{"formula": "CoSb2F8", "sg": "C2/m", "xc": "HSE", "largest absolute integrated magnetization in any Co atomic sphere [Bohr magnetons]": 2.63}
{"formula": "LiSr₂BiSe", "sg": "#129", "xc": "r²SCAN", "crystallographic density D_x [g/cc]": 5.15, "E_hull (compound itself excluded from the hull) [meV per atom]": 43, "atomization energy per atom [eV atom⁻¹]": 3.51}
{"formula": "Tl₂Se", "sg": "#164", "xc": "r2SCAN+rVV10", "threshold photon energy ħω_ib for interband absorption [eV]": 1.05, "solar energy absorption of an opaque layer [%]": 57, "visible light transmission (VLT) through a 10 nm film [%]": 28, "width of the photon-energy range with hyperbolic dispersion [eV]": 0.00, "mean imaginary part of the interband dielectric function from 800 to 2500 nm": 2.2}
{"formula": "GaOF", "sg": "#59", "xc": "r2SCAN+rVV10", "volume per atom [Å^3/atom]": 11}
{"formula": "non-crystalline Si–Sb–Te (21 at.% Si, 15 at.% Sb and 64 at.% Te)", "xc": "r2SCAN+rVV10", "remark": "a learned potential made the glass", "optical dielectric constant": 11.4, "static relative permittivity": 20.6}
{"formula": "NaSrCuF6", "sg": "P312", "xc": "r²SCAN", "net magnetization [μB per atom]": 0.0}
{"formula": "orthorhombic Pd₇Se₄(100)/tetragonal BaSe₃(001) stack", "xc": "r2SCAN+rVV10 with HSE06 band edges", "remark": "this method failed a lab check: a barrier's change between two metals on one substrate", "E_c − E_F at the interface [eV]": 0.90, "E_F − E_v at the interface [eV]": 0.96}
{"formula": "Be in contact with SiGe(100)", "xc": "r2SCAN with HSE06 band edges", "remark": "this method failed a lab check: a barrier's change between two contacts on one III–V crystal; this method failed a lab check: a barrier's change between two nitrides or other such compounds on Si or Ge", "E_c − E_F at the interface [eV]": 0.773, "E_F − E_v at the interface [eV]": 0.261}
{"formula": "tetragonal Ti₅Si₄(001)/tetragonal ThOTe(001) interface", "xc": "r2SCAN+rVV10", "remark": "this method failed a lab check: work of separation", "work of interfacial separation [J m-2]": 0.89}
{"formula": "CaTeF₆", "sg": "#225", "xc": "BEEF-vdW", "remark": "doubtful: it includes the strain energy of another functional's geometry", "enthalpy of formation [eV atom⁻¹]": -2.9}
{"formula": "NH₄SbF₆", "sg": "#15", "xc": "r2SCAN+rVV10", "Sb quadrupolar coupling constant C_Q (absolute value) [MHz]": 32.7, "highest nuclear quadrupole resonance frequency of antimony [MHz]": 9.10}
{"formula": "K2NaTiOF5", "sg": "I4mm", "xc": "r2SCAN+D3(BJ)", "orientationally averaged electronic relative permittivity ε_r,∞": 2.245, "long-wavelength index of refraction (isotropic average)": 1.498, "optical birefringence (extraordinary minus ordinary)": 0.051}
{"formula": "P21/c La2SiO5(010) on I-4 BAsO4(100)", "xc": "r2SCAN+rVV10 with HSE06 band edges", "VBM of La₂SiO₅ relative to BAsO₄ [eV]": 3.15, "CBM of La₂SiO₅ relative to BAsO₄ [eV]": 2.64}
{"formula": "Mg₅Au₃In", "sg": "#193", "xc": "r²SCAN", "orbital-resolved DOS at E_F for Au 5d (eV⁻¹ per Au atom)": 0.033, "orbital-resolved DOS at E_F for In 5s (eV⁻¹ per In atom)": 0.089, "orbital-resolved DOS at E_F for In 5p (eV⁻¹ per In atom)": 0.26}
{"formula": "LaSiBO₅", "sg": "#144", "case": "neutral missing O atom, under O-rich growth conditions, 3a site at x = 0.55, y = 0.4, z = 0.67", "xc": "r²SCAN", "ΔE_f without atomic relaxation [eV]": 6.27, "net magnetic moment change Δμ [Bohr magnetons]": 0.0}
{"formula": "CsK4H5", "sg": "C2/m", "case": "(100) surface, 11.7 Å film", "xc": "GGA-PBEsol", "surface electron affinity [eV]": 1.3}